Calculated properties

CaAg2Ge2 (I4/mmm) by DFT (r2SCAN) -> rms displacement along one axis at 298 K (Ca) 0.109 Å, rms displacement along one axis at 298 K (Ag) 0.112 Å, rms displacement along one axis at 298 K (Ge) 0.099 Å
CsS₈Sc₅ (C2/m) by DFT (r2SCAN) -> rms displacement along one axis at 298 K (Cs) 0.168 Å, rms displacement along one axis at 298 K (Sc) 0.091 Å, rms displacement along one axis at 298 K (S) 0.090 Å
HO₈P₂RbZn₂ (P-1) by DFT (r2SCAN) -> rms displacement along one axis at 298 K (Rb) 0.148 Å, rms displacement along one axis at 298 K (Zn) 0.114 Å, rms displacement along one axis at 298 K (H) 0.167 Å, rms displacement along one axis at 298 K (P) 0.108 Å, rms displacement along one axis at 298 K (O) 0.142 Å
iron orthotitanate (C2/c) by r²SCAN+U -> rms displacement along one axis at 298 K (Fe) 0.087 Å, rms displacement along one axis at 298 K (Ti) 0.079 Å, rms displacement along one axis at 298 K (O) 0.079 Å
ordered Ca₂Ge₀.₅Si₀.₅ (R-3m) by DFT (r2SCAN) -> rms displacement along one axis at 298 K (Ca) 0.109 Å, rms displacement along one axis at 298 K (Ge) 0.095 Å, rms displacement along one axis at 298 K (Si) 0.095 Å
SrBi2O6 (P-31m) by DFT (r2SCAN) -> rms displacement along one axis at 298 K (Sr) 0.094 Å, rms displacement along one axis at 298 K (Bi) 0.079 Å, rms displacement along one axis at 298 K (O) 0.102 Å
CuInSe₄Sn (I-4) by r²SCAN+rVV10 -> rms displacement along one axis at 298 K (Cu) 0.141 Å, rms displacement along one axis at 298 K (In) 0.117 Å, rms displacement along one axis at 298 K (Sn) 0.113 Å, rms displacement along one axis at 298 K (Se) 0.117 Å
ordered Cd₀.₅Zn₀.₅S (P-4m2) by DFT (r2SCAN) -> rms displacement along one axis at 298 K (Cd) 0.121 Å, rms displacement along one axis at 298 K (Zn) 0.114 Å, rms displacement along one axis at 298 K (S) 0.104 Å
Ag₂B₂MnO₆ (R-3) by r²SCAN+U -> rms displacement along one axis at 298 K (Ag) 0.106 Å, rms displacement along one axis at 298 K (Mn) 0.065 Å, rms displacement along one axis at 298 K (B) 0.075 Å, rms displacement along one axis at 298 K (O) 0.087 Å
Cr3Rh (Pm-3n) by DFT (r2SCAN) -> rms displacement along one axis at 298 K (Cr) 0.071 Å, rms displacement along one axis at 298 K (Rh) 0.067 Å
Mg₂N₂Sr (P-3m1) by DFT (r2SCAN) -> rms displacement along one axis at 298 K (Sr) 0.079 Å, rms displacement along one axis at 298 K (Mg) 0.074 Å, rms displacement along one axis at 298 K (N) 0.074 Å
Pb₃Th (Pm-3m) by DFT (r2SCAN) -> rms displacement along one axis at 298 K (Th) 0.149 Å, rms displacement along one axis at 298 K (Pb) 0.127 Å
Cs₂Se₃Sn (C2/m) by r²SCAN+rVV10 -> rms displacement along one axis at 298 K (Cs) 0.195 Å, rms displacement along one axis at 298 K (Sn) 0.151 Å, rms displacement along one axis at 298 K (Se) 0.189 Å
GeInO₆W (P4₂nm) by r²SCAN+U -> rms displacement along one axis at 298 K (In) 0.060 Å, rms displacement along one axis at 298 K (Ge) 0.055 Å, rms displacement along one axis at 298 K (W) 0.050 Å, rms displacement along one axis at 298 K (O) 0.069 Å
scheelite-type lithium scandium tetrafluoride by DFT (r2SCAN) -> rms displacement along one axis at 298 K (Li) 0.113 Å, rms displacement along one axis at 298 K (Sc) 0.078 Å, rms displacement along one axis at 298 K (F) 0.102 Å
γ-silicon nitride (Fd-3m) by DFT (r2SCAN) -> rms displacement along one axis at 298 K (Si) 0.045 Å, rms displacement along one axis at 298 K (N) 0.049 Å
Ca3MnO4 (C2/m) by r²SCAN+U -> rms displacement along one axis at 298 K (Ca) 0.070 Å, rms displacement along one axis at 298 K (Mn) 0.089 Å, rms displacement along one axis at 298 K (O) 0.079 Å
Cr₄CuFeSe₈ (F-43m) by DFT (r2SCAN) -> rms displacement along one axis at 298 K (Cu) 0.102 Å, rms displacement along one axis at 298 K (Fe) 0.086 Å, rms displacement along one axis at 298 K (Cr) 0.082 Å, rms displacement along one axis at 298 K (Se) 0.084 Å
magnesium telluride (P6₃/m) by r²SCAN+rVV10 -> rms displacement along one axis at 298 K (Mg) 0.163 Å, rms displacement along one axis at 298 K (Te) 0.163 Å
tetragonal NiZn by DFT (r2SCAN) -> rms displacement along one axis at 298 K (Ni) 0.078 Å, rms displacement along one axis at 298 K (Zn) 0.076 Å
sodium magnesium hydride (Pnma) by DFT (r2SCAN) -> rms displacement along one axis at 298 K (Na) 0.141 Å, rms displacement along one axis at 298 K (Mg) 0.097 Å, rms displacement along one axis at 298 K (H) 0.168 Å
O₇SrV₂Zn (P2₁/c) by DFT (r2SCAN) -> rms displacement along one axis at 298 K (Sr) 0.089 Å, rms displacement along one axis at 298 K (Zn) 0.091 Å, rms displacement along one axis at 298 K (V) 0.077 Å, rms displacement along one axis at 298 K (O) 0.107 Å
GaN₅Sr₆ (P6₃/mcm) by DFT (r2SCAN) -> rms displacement along one axis at 298 K (Sr) 0.095 Å, rms displacement along one axis at 298 K (Ga) 0.079 Å, rms displacement along one axis at 298 K (N) 0.103 Å
U₂(C₂O₄)F₆·2H₂O (C2/c) by r²SCAN+U -> rms displacement along one axis at 298 K (U) 0.075 Å, rms displacement along one axis at 298 K (H) 0.181 Å, rms displacement along one axis at 298 K (C) 0.097 Å, rms displacement along one axis at 298 K (O) 0.118 Å, rms displacement along one axis at 298 K (F) 0.111 Å
guanajuatite (bismuth selenide) by r²SCAN+rVV10 -> rms displacement along one axis at 298 K (Bi) 0.127 Å, rms displacement along one axis at 298 K (Se) 0.116 Å
Ag₄Bi₂O₅ (Pnna) by DFT (r2SCAN) -> rms displacement along one axis at 298 K (Ag) 0.129 Å, rms displacement along one axis at 298 K (Bi) 0.105 Å, rms displacement along one axis at 298 K (O) 0.126 Å
Al₂As₂KNaO₉ (Pnma) by DFT (r2SCAN) -> rms displacement along one axis at 298 K (K) 0.141 Å, rms displacement along one axis at 298 K (Na) 0.158 Å, rms displacement along one axis at 298 K (Al) 0.076 Å, rms displacement along one axis at 298 K (As) 0.074 Å, rms displacement along one axis at 298 K (O) 0.106 Å
Sr2ScF7 (P21/c) by DFT (r2SCAN) -> rms displacement along one axis at 298 K (Sr) 0.086 Å, rms displacement along one axis at 298 K (Sc) 0.076 Å, rms displacement along one axis at 298 K (F) 0.109 Å
ScGa (Cmcm) by DFT (r2SCAN) -> rms displacement along one axis at 298 K (Sc) 0.086 Å, rms displacement along one axis at 298 K (Ga) 0.084 Å
RbNbO3 (P4mm) by DFT (r2SCAN) -> rms displacement along one axis at 298 K (Rb) 0.114 Å, rms displacement along one axis at 298 K (Nb) 0.083 Å, rms displacement along one axis at 298 K (O) 0.114 Å
Ba₂Ge₂O₇Zn (P-42₁m) by DFT (r2SCAN) -> rms displacement along one axis at 298 K (Ba) 0.093 Å, rms displacement along one axis at 298 K (Zn) 0.087 Å, rms displacement along one axis at 298 K (Ge) 0.077 Å, rms displacement along one axis at 298 K (O) 0.103 Å
D019 Ir₃Mo by DFT (r2SCAN) -> rms displacement along one axis at 298 K (Mo) 0.047 Å, rms displacement along one axis at 298 K (Ir) 0.047 Å